Calculations on SbGaS2Se (No. 8) with DFT (LDA) (remark: doubtful: it relaxed to a cell whose proportions differ from the given one's by over 8%) yield a volume of the unit cell (Z = 2) of 260.6 Å³.
With r²SCAN+rVV10, we obtain for chalcopyrite MgGeAs2 a volume of the conventional unit cell of 390.7 Å³ and a number of formula units Z of 4.
With r²SCAN+rVV10, we obtain for C4H4Li2O6 (No. 14) a unit cell volume of 281.0 Å³ and a number of atoms in the cell of 32.
Calculations on V2CuGa (P21/m) with vdW-DF2 yield a cell volume V of 116.4 Å³ and a number of formula units Z of 2.
Calculations on Ca2Cu2BiSb (No. 115) with HISS+SOC yield a unit-cell volume (Z = 2) of 287.1 Å³.
Calculations on τ-MnAl (No. 123) with DFT-PBEsol yield a cell volume (2 atoms) of 25.49 Å³ and a volume per atom of 12.75 Å³.
With DFT-PBE, we obtain for MgZn2-type ZrRe2 a conventional cell volume (12 atoms) of 210.3 Å³.
With DFT-r2SCAN, we obtain for Y2IrPd (No. 123) a cell volume V of 82.80 Å³ and a number of formula units Z of 1.
Calculations on LuB12 (Fm-3m) with PET-OMat-S (machine-learned potential) yield a volume of the conventional unit cell (Z = 4) of 413.9 Å³.
With DFT-HSE06, we obtain for CdZnS2 (Pmc21) a cell volume of 180.7 Å³ and a number of formula units Z of 2.
With DFT-r2SCAN, we obtain for K3LiHf2S6 (No. 12) a conventional cell volume of 552.2 Å³ and a number of formula units Z of 2.
Calculations on Ca2Sr2SiGe (P-4m2) with HSE12s yield a volume of the conventional unit cell of 205.5 Å³ and a number of formula units Z of 1.
With DFT-r2SCAN, we obtain for Ag2Au6Zn3 (No. 12) a unit-cell volume (Z = 2) of 363.4 Å³.
Calculations on ordered Zn0.25Hg0.75Se (No. 38) with DFT (LDA) yield a cell volume V (16 atoms) of 446.0 Å³ and a volume per atom of 27.87 Å³.
With DFT-HSE06, we obtain for Ag4Au4Se3S (No. 8) a volume of the conventional unit cell (24 atoms) of 638.3 Å³ and a volume per atom of 26.60 Å³.
Calculations on GaAlNAs (No. 156) with DFT-PBE yield a volume of the unit cell of 68.77 Å³ and a number of atoms in the cell of 4.
With SevenNet-l3i5 (machine-learned potential), we obtain for Au6HgSn (No. 166) a unit cell volume (hexagonal axes) of 467.4 Å³ and a number of formula units Z of 3.
Calculations on LiMnPO4 (No. 62) with DFT (LDA) yield a unit cell volume (Z = 4) of 283.4 Å³.
Calculations on Zn6SSeTe4 (No. 156) with DFT-r2SCAN yield a unit cell volume (12 atoms) of 312.7 Å³.
Calculations on Ti2MoSn (P4/mmm) with DFT-r2SCAN yield a cell volume of 68.96 Å³ and a number of atoms in the cell of 4.
With r²SCAN+rVV10, we obtain for ikunolite (Bi4S3) a volume of the unit cell (hexagonal axes) of 598.3 Å³, a number of formula units Z of 3 and a volume per atom of 28.49 Å³.
With DFT-PBEsol, we obtain for ordered RhIn0.25Al0.75 (No. 123) a volume of the conventional unit cell (8 atoms) of 111.8 Å³.
Calculations on RbAu (No. 221) with LAK yield a unit-cell volume of 73.30 Å³, a number of formula units Z of 1 and a volume per atom of 36.65 Å³.
Calculations on CsLi2F3 (Immm) with WC yield a unit cell volume (Z = 2) of 157.8 Å³.